Crystal  Space group  Functional  Volume of the conventional unit cell [Å³]  Number of formula units Z  Volume per atom [Å³]
CaZr5C3  Cm  r2SCAN meta-GGA  329.0  2  18.28